DFT results

Compound & Space group & measured & Method & Result \\
\hline
Eu2OCl2 & P-3m1 & - & PBE & volumetric mass density 4.98 g/cm^3; energy above the lowest-energy combination of other phases 157 meV per atom; cohesive energy per atom 4.41 eV atom⁻¹; electronic density of states at the Fermi level N(EF) 0.34 per eV per atom \\
BaPdAs & P-6m2 & - & r²SCAN+rVV10 & volumetric mass density 6.84 g/cm^3; energy above the lowest-energy combination of other phases -37 meV per atom; cohesive energy per atom 4.31 eV atom⁻¹; electronic density of states at the Fermi level N(EF) 0.49 per eV per atom \\
ScNi4H4 & I4/m & - & r²SCAN & volumetric mass density 6.85 g/cm^3; energy above the lowest-energy combination of other phases 53 meV per atom; cohesive energy per atom 3.80 eV atom⁻¹; electronic density of states at the Fermi level N(EF) 0.16 per eV per atom \\
LiMgPtAl & F-43m & - & r²SCAN & volumetric mass density 7.07 g/cm^3; energy above the lowest-energy combination of other phases -3 meV per atom; cohesive energy per atom 3.92 eV atom⁻¹; electronic density of states at the Fermi level N(EF) 0.31 per eV per atom \\
EuMg & Pm-3m & - & r²SCAN & volumetric mass density 4.50 g/cm^3; energy above the lowest-energy combination of other phases -11 meV per atom; cohesive energy per atom 2.05 eV atom⁻¹; electronic density of states at the Fermi level N(EF) 0.75 per eV per atom \\
ScRh3Tl2 & P-3m1 & - & r²SCAN & volumetric mass density 12.37 g/cm^3; cohesive energy per atom 4.49 eV atom⁻¹; electronic density of states at the Fermi level N(EF) 0.49 per eV per atom \\
LuAu2 & Fd-3m & - & PBEsol & volumetric mass density 15.93 g/cm^3; nearest-neighbor distance averaged over all atoms 2.916 angstrom; cell length a 7.799 angstrom; average Au-site bond length (6 nearest neighbors) 2.757 angstrom \\
FeB-type YPt & Pnma & - & r²SCAN & volumetric mass density 10.69 g/cm^3; energy above the lowest-energy combination of other phases -95 meV per atom; cohesive energy per atom 6.25 eV atom⁻¹; electronic density of states at the Fermi level N(EF) 0.57 per eV per atom \\
Lu2ZrF10 & C2/m & - & r²SCAN & volumetric mass density 4.60 g/cm^3; cohesive energy per atom 5.94 eV atom⁻¹ \\
RbPaO3 & Fd-3m & - & r²SCAN+rVV10 & volumetric mass density 6.35 g/cm^3; cohesive energy per atom 6.58 eV atom⁻¹ \\
La3SnO & Pm-3m & - & r²SCAN+rVV10 & volumetric mass density 7.17 g/cm^3; energy above the lowest-energy combination of other phases -13 meV per atom; cohesive energy per atom 5.52 eV atom⁻¹; electronic density of states at the Fermi level N(EF) 0.89 per eV per atom \\
arsenic tritelluride & Cm & As2Te3 (C2/m): cohesive energy = 2.64 eV per atom (heats of formation); As2Te3 (monoclinic, C2/m): density = 6.25 g/cm³ & r²SCAN+rVV10 & volumetric mass density 5.82 g/cm^3; energy above the lowest-energy combination of other phases 50 meV per atom; cohesive energy per atom 2.67 eV atom⁻¹ \\